Within r²SCAN with HSE06 band edges, a V_B center in LiB13C2 in Imma (Wyckoff position 4e at (0, 0.25, 0.86)) (remark: further charges may be stable) is found to have an emission linewidth at 300 K for electron capture by the 0 charge state of 0.48 eV. As on In's site in InAl2As3 in Cc was studied in r²SCAN+rVV10 with HSE06 band edges, where its emission linewidth at 300 K for electron capture by the +1 charge state equals 0.25 eV. Within r²SCAN with HSE06 band edges, an Al_Si center in CaAl2SiO6 in Cc (remark: further charges may be stable) is found to have an emission linewidth at 300 K for electron capture by the 0 charge state of 0.76 eV. Within r²SCAN with HSE06 band edges, antimony on the samarium site in double perovskite SmSr₂SbO₆ (remark: further charges may be stable) is found to have an emission linewidth at 300 K for electron capture by the +1 charge state of 0.63 eV. Within r²SCAN with HSE06 band edges, Cl on O's site in BaTi2O5 in Pnma (site 4c at 0.1 0.25 0.92) (remark: further charges may be stable) is found to have a PL band width W(300 K) for hole capture by the 0 state of 0.62 eV. Within r²SCAN with HSE06 band edges, a P_N center in zinc-blende GaN is found to have an emission linewidth at 300 K for electron capture by the +1 charge state of 0.34 eV. Sb on La's site in LaSbO4 in P21/c was studied in r²SCAN with HSE06 band edges (remark: further charges may be stable), where its emission linewidth at 300 K for electron capture by the +2 charge state equals 0.70 eV. Within r²SCAN with HSE06 band edges, a V_Zn center in Mg2ZnSeS2 in Cmc21 is found to have an emission linewidth at 300 K for electron capture by the -1 charge state of 0.37 eV. Within HSE06 hybrid DFT, a Na_i center in diamond (C) (remark: further charges may be stable) is found to have a PL band width W(300 K) for hole capture by the 0 state of 0.71 eV. Within r²SCAN with HSE06 band edges, a N_O center in BaPd(PO4)2 in C2/m (on the 8j site with fractional coordinates 0.01, 0.26, 0.31) is found to have a PL band width W(300 K) for hole capture by the -1 state of 0.56 eV. A V_S center in BaAgScS3 in Pnma (multiplicity 4, Wyckoff letter c, fractional position 0.11, 0.25, 0.86) was studied in r²SCAN with HSE06 band edges (remark: further charges may be stable), where its emission linewidth at 300 K for electron capture by the +2 charge state equals 0.44 eV. A V_Al center in InAlP2 in P-4m2 was studied in r²SCAN with HSE06 band edges, where its emission linewidth at 300 K for electron capture by the -1 charge state equals 0.25 eV.